First-principles data

formula  symmetry  system  theory  remark  result  measured
α-palladium dichloride  Pnnm  -  r2SCAN+rVV10  -  E above hull 36 meV/atom; cohesive energy of the solid 3.03 eV per atom; volumetric mass density 4.38 g cm⁻³  density = 4 g/cm³ (rhombic); PdCl2 (phase not stated): cohesive energy = 2.83 eV per atom (heats of formation)
In(101) (I4/mmm) on a Li₂S(111) (Fm-3m) substrate  -  -  r2SCAN+rVV10  -  shortest interatomic distance across the interface 3.00 Å; interface dipole (ID) 1.08 eV  -
MgAgYF₆  P4₂nm  -  r2SCAN meta-GGA  -  frequency of the strongest IR mode 415 cm⁻¹; band strength A of the most intense IR absorption 508 km/mol; combined IR intensity of all vibrational modes 2437 km/mol; highest polar longitudinal optical phonon frequency 545 cm⁻¹  -
CrAlCdS₄  P4₁22  -  r2SCAN meta-GGA  -  largest magnetic moment from the spin density integrated over an atomic sphere 2.78 μB; E(best non-AM order) − E(best AM order) -19 meV per magnetic atom  -
Sc₅AsSe₄  Immm  -  r2SCAN meta-GGA  -  superconducting gap parameter Δ 0.48 meV; relative width of the superconducting gap distribution 64 %; London penetration length 48 nm; ξ 170 nm; renormalized Sommerfeld coefficient γ0(1 + λep) 21 mJ/(K² mol of formula units); N_↑(EF) + N_↓(EF) 0.54 per eV per atom  -
BaAs₂O₆  C2/c  +1.5% [001] uniaxial strain, lateral dimensions fixed  DFT (PBEsol)  doubtful  hole effective mass (harmonic mean over directions) 1.813 mₑ  -
AuSbS3  P21/c  -  r2SCAN+rVV10  -  elastic stiffness constant C11 31.3 GPa; elastic stiffness constant C12 8.4 GPa; elastic stiffness constant C13 13.8 GPa; elastic stiffness constant C22 51.7 GPa; elastic stiffness constant C23 11.1 GPa; elastic stiffness constant C33 19.7 GPa  -
zinc carbodiimide  I-42d  point defect N_Zn  r2SCAN with HSE06 band edges  -  (0/1-) level relative to the valence band maximum 1.63 eV; (0/1-) level's depth below the conduction band minimum 3.27 eV  -
Cd₂ZnMg₃S₄Se₂  P1  -  PBEsol+U  -  electron effective mass m* 0.19 mₑ  -
Ga₃Mo₃Nb₃Ti₂Sc  Cmm2  -  DFT-LDA  doubtful: it includes the strain energy of another functional's geometry  enthalpy of mixing ΔH_mix from the P4mm end members TiNbMoGa and ScNbMoGa 3.982 meV/atom  -
ceria (cerium(IV) oxide)  -  -  HSE06 hybrid DFT  -  computed band gap 3.63 eV  band gap = 3.19 eV
Au₄H₄SeS₃  Cm  under biaxial strain of -2.4% in the (100) plane, other dimensions fixed  r2SCAN+D3(BJ)  -  lowest zone-center optical phonon frequency (negative if imaginary) 39.00 cm⁻¹  -
MnZr4(PO4)6  R-3  -  r2SCAN meta-GGA  the magnetic order is undecided  largest local moment 4.37 μB; magnetisation μ0M 0.12 T; energy of the lowest non-ferromagnetic order relative to the ferromagnetic state 0.0 meV per magnetic atom  -
Cd₂MgS₃  Cmc2₁  -  r2SCAN meta-GGA  -  highest polar longitudinal optical phonon frequency 378 cm⁻¹  -
Fe₂Sr₂OS₂F₂  I4/mmm  T = 300 K  r2SCAN meta-GGA  -  phonon thermal conductivity in the a direction inside one 100 nm grain 2.8 W m-1 K-1; intragrain lattice thermal conductivity along b for a grain size of 100 nm 2.8 W m-1 K-1; c-axis lattice thermal conductivity of a single 100 nm grain 1.1 W m-1 K-1  -
Zr4PdN2  Cmcm  -  r2SCAN meta-GGA  -  lightness in the CIE L*a*b* color space 76; colour parameter a* 0.00; yellowness (b*) 5; C* 5  -